Computed values

Sc2Zn in I4/mmm / PET-OMat-S (machine-learned potential) / volume of the conventional unit cell: 126.4 Å³ / number of formula units Z: 2 / volume per atom: 21.07 Å³
CaGa2SiO6 in Cc / HSE06 / volume of the conventional unit cell (Z = 4): 450.8 Å³
V3GaSn in Pnma, No. 62 / PBE / volume of the conventional unit cell: 339.4 Å³ / number of formula units Z: 4
Ta5Nb3Ru in Imm2, No. 44 / r2SCAN / volume of the conventional unit cell: 314.3 Å³ / number of atoms in the cell: 18 / volume per atom: 17.46 Å³